Simulation summary

| formula | symmetry | method | m*_DOS (electrons) [m_e] | effective DOS N_c (T = 300 K) [cm⁻³] | energy separation to the next conduction band [eV] | effective mass of holes [m_e] | m_h* (DOS) [m_e] | effective density of states in the valence band at 300 K [cm⁻³] |
|---|---|---|---|---|---|---|---|---|
| cubic Ag3PSe4 | P-43n | DFT-r2SCAN | 0.16 | 1.6e+18 | 0.36 | 0.67 | 1.3 | 3.7e+19 |
| BaLaAuTe3 | Pnma | r2SCAN+rVV10 | 1.1 | 3e+19 | 0.00 | 0.48 | 0.55 | 1e+19 |